Computed values

## a-Se-As-Si-Te (19 at.% As, 18 at.% Si and 18 at.% Te, balance Se)
r2SCAN+rVV10 results
remark: a learned potential made the glass
vibrational entropy (300 K): 4.74 k_B per atom
vibrational zero-point energy: 31.9 meV/atom

## a-IGZO (Ga:In:Zn = 41:32:27)
r2SCAN+rVV10 results
remark: a learned potential made the glass
vibrational entropy (300 K): 2.61 k_B per atom
vibrational zero-point energy: 64.1 meV/atom

## a-Hf27.5Y11.8O36.4N24.3
r2SCAN+rVV10 results
remark: a learned potential made the glass
vibrational entropy (300 K): 2.57 k_B per atom
vibrational zero-point energy: 64.7 meV/atom

## amorphous silicon zirconium boron oxide (Si0.74Zr0.16B0.1O1.95)
r2SCAN+rVV10 results
remark: a learned potential made the glass
vibrational entropy (300 K): 1.80 k_B per atom
vibrational zero-point energy: 101 meV/atom

## a-Hf-Al-O (cation ratio Hf:Al = 85:15)
r2SCAN+rVV10 results
remark: a learned potential made the glass
vibrational entropy (300 K): 2.33 k_B per atom
vibrational zero-point energy: 70.6 meV/atom

## amorphous Si oxynitride with 26% N
r2SCAN+rVV10 results
remark: a learned potential made the glass; the cells have voids
vibrational entropy (300 K): 1.49 k_B per atom
vibrational zero-point energy: 107 meV/atom

## amorphous Y64Hf36 oxide
r2SCAN+rVV10 results
remark: a learned potential made the glass
vibrational entropy (300 K): 2.57 k_B per atom
vibrational zero-point energy: 61.7 meV/atom

## amorphous zirconium aluminum yttrium oxide (Zr0.51Al0.3Y0.19O1.755)
r2SCAN+rVV10 results
remark: a learned potential made the glass
vibrational entropy (300 K): 2.10 k_B per atom
vibrational zero-point energy: 73.0 meV/atom

## amorphous Zn<sub>18.1</sub>Ge<sub>11.4</sub>Sn<sub>9.8</sub>O<sub>60.6</sub>
r2SCAN+rVV10 results
remark: a learned potential made the glass
vibrational entropy (300 K): 2.49 k_B per atom
vibrational zero-point energy: 68.2 meV/atom

## a-Si27.1Sr8.3B6.3O30.9N27.4
r2SCAN+rVV10 results
remark: a learned potential made the glass
vibrational entropy (300 K): 1.76 k_B per atom
vibrational zero-point energy: 102 meV/atom

## amorphous Si68H14O10N8 at 2.371 g/cm³
r2SCAN+rVV10 results
remark: a learned potential made the glass
vibrational entropy (300 K): 1.97 k_B per atom
vibrational zero-point energy: 93.7 meV/atom

## a-Se-As-Sb (27 at.% As and 23 at.% Sb, balance Se)
r2SCAN+rVV10 results
remark: a learned potential made the glass
vibrational entropy (300 K): 5.21 k_B per atom
vibrational zero-point energy: 23.9 meV/atom

## amorphous Si69La21Al10 oxynitride with 50% N
r2SCAN+rVV10 results
remark: a learned potential made the glass
vibrational entropy (300 K): 1.76 k_B per atom
vibrational zero-point energy: 95.9 meV/atom

## a-ITZO (In:Zn:Sn = 49:26:25)
r2SCAN+rVV10 results
remark: a learned potential made the glass
vibrational entropy (300 K): 2.65 k_B per atom
vibrational zero-point energy: 61.8 meV/atom

## a-(Ge0.56Ti0.44)O2
r2SCAN+rVV10 results
remark: a learned potential made the glass
vibrational entropy (300 K): 2.20 k_B per atom
vibrational zero-point energy: 77.6 meV/atom

## amorphous silicon aluminum zirconium oxide (Si0.52Al0.25Zr0.23O1.875)
r2SCAN+rVV10 results
remark: a learned potential made the glass
vibrational entropy (300 K): 1.85 k_B per atom
vibrational zero-point energy: 92.7 meV/atom